DFT (r2SCAN) gives v(Si)-As(Si) in c-Si an E_rel (lowest found at r = 3.85 Å, q = +1, zero at the nearest pair) of 0.84 eV, an E_rel (lowest found at r = 4.52 Å, q = +1, zero at the nearest pair) of 0.88 eV and an E_rel (lowest found at r = 5.45 Å, q = +1, zero at the nearest pair) of 0.90 eV.